r²SCAN run on Al₂Au₂Eu (P4/nmm, tetragonal) finished: hull distance = 0.0 meV atom⁻¹, cohesive energy = 3.98 eV atom⁻¹, density of states at the Fermi level = 0.64 per eV per atom, unrenormalized Sommerfeld coefficient γ0 = 7.60 mJ/(mol K²), crystal density = 9.69 g/cm³, ΔHf (incl. SOC) = -0.769 eV atom⁻¹
PBEsol+DMFT run on In₂CoSc₃ (P4/mmm, tetragonal), at 5 GPa finished: Sommerfeld coefficient γ = 13.590 mJ/(mol K²)
r²SCAN run on AuPd₆Sb (P-6m2, hexagonal) finished: hull distance = 11 meV atom⁻¹, cohesive energy = 4.07 eV atom⁻¹, density of states at the Fermi level = 0.48 per eV per atom, unrenormalized Sommerfeld coefficient γ0 = 9.04 mJ/(mol K²), crystal density = 12.53 g/cm³, ΔHf (incl. SOC) = -0.252 eV atom⁻¹
r²SCAN run on GaLa₃OS₅ (Pnma, orthorhombic) finished: vibrational contribution to the entropy at 50 K = 29 J/(mol K), vibrational contribution to the entropy at 100 K = 97 J/(mol K), vibrational contribution to the entropy at 200 K = 219 J/(mol K), vibrational contribution to the entropy at 298 K = 306 J/(mol K), vibrational contribution to the entropy at 600 K = 472 J/(mol K), vibrational contribution to the entropy at 1000 K = 598 J/(mol K)